First-principles data

Calculations on Be$_{3}$P$_{4}$O$_{13}$ (#1) with r2SCAN meta-GGA yield a volume of the unit cell of 244.6 Å³ and a number of formula units Z of 1.
Calculations on Bi$_{2}$Sn$_{3}$Se$_{6}$ (#166) with r2SCAN+rVV10 yield a unit cell volume (hexagonal axes) of 922.0 Å³ and a number of formula units Z of 3.
Calculations on Ba5SrLa2In8 (I4/mmm) with HSE06 hybrid DFT yield a conventional cell volume of 1157 Å³, a number of formula units Z of 2 and a volume per atom of 36.15 Å³.
With DFT (PBE), we obtain for hexagonal CsCrCl$_{3}$ (#194) a cell volume V (10 atoms) of 293.0 Å³ and a volume per atom of 29.30 Å³.
With DFT (PBEsol), we obtain for Sn$_{2}$WSiO$_{8}$ (#160) a conventional cell volume (hexagonal axes, Z = 3) of 958.6 Å³ and a volume per atom of 26.63 Å³.
Calculations on θ-TaN (#187) with revTPSS yield a unit cell volume of 21.57 Å³, a number of formula units Z of 1 and a volume per atom of 10.79 Å³.
Calculations on Mg$_{2}$Cd$_{2}$S$_{3}$Se (#25) with r2SCAN meta-GGA yield a unit cell volume (8 atoms) of 198.3 Å³.
With r2SCAN meta-GGA, we obtain for Rb2ZrF6 (Fm-3m) a unit cell volume of 684.0 Å³ and a number of atoms in the cell of 36.